| formula | symmetry | theory | remark | result |
|---|---|---|---|---|
| NaLaCoWO6 | P2_1 | r2SCAN+U and HSE06 | signs depend on the cell's orientation | piezoelectric strain coefficient (d14) -1.5 pC/N; piezoelectric strain coefficient (d16) -1.2 pC/N; piezoelectric strain coefficient (d21) 1.8 pC/N; piezoelectric strain coefficient (d22) -2.6 pC/N; piezoelectric strain coefficient (d23) -2.9 pC/N; piezoelectric strain coefficient (d25) 1.8 pC/N |
| magnesium mercury zinc sulfide MgHgZn2S4 | I-42m | r2SCAN meta-GGA | signs depend on the cell's orientation | piezoelectric strain coefficient (d14) 10.1 pC/N; piezoelectric strain coefficient (d36) 5.7 pC/N |
| GaPO2S2 | C2 | r2SCAN meta-GGA | signs depend on the cell's orientation | piezoelectric strain coefficient (d34) -3.6 pC/N; piezoelectric strain coefficient (d36) -2.3 pC/N |
| magnesium indium niobium nitride Mg2InNbN4 | Pmn2_1 | r2SCAN meta-GGA | signs depend on the cell's orientation | piezoelectric strain coefficient (d15) 3.0 pC/N; piezoelectric strain coefficient (d24) 4.4 pC/N; piezoelectric strain coefficient (d31) 5.4 pC/N; piezoelectric strain coefficient (d32) 4.4 pC/N; piezoelectric strain coefficient (d33) -12.5 pC/N |
| ZnIn2TiO6 | R3 | r2SCAN meta-GGA | signs depend on the cell's orientation | piezoelectric strain coefficient (d11) -8.1 pC/N; piezoelectric strain coefficient (d14) 17.1 pC/N; piezoelectric strain coefficient (d15) 30.8 pC/N; piezoelectric strain coefficient (d22) 6.6 pC/N; piezoelectric strain coefficient (d31) 3.6 pC/N; piezoelectric strain coefficient (d33) 19.6 pC/N |
| SrLaFeSnO6 | Pc | r2SCAN+U and HSE06 | signs depend on the cell's orientation | piezoelectric strain coefficient (d31) -0.5 pC/N; piezoelectric strain coefficient (d32) 0.4 pC/N; piezoelectric strain coefficient (d33) 0.3 pC/N; piezoelectric strain coefficient (d35) -0.7 pC/N |
| nickel chromium oxide Ni3Cr2O8 | C222_1 | PBEsol+U | signs depend on the cell's orientation | piezoelectric strain coefficient (d14) 8.1 pC/N; piezoelectric strain coefficient (d25) -4.9 pC/N; piezoelectric strain coefficient (d36) 1.1 pC/N |
| Cu3Ga3SiSe8 | P-4 | r2SCAN meta-GGA | signs depend on the cell's orientation | piezoelectric strain coefficient (d14) -0.2 pC/N; piezoelectric strain coefficient (d15) 0.1 pC/N; piezoelectric strain coefficient (d31) 0.5 pC/N; piezoelectric strain coefficient (d36) -1.1 pC/N |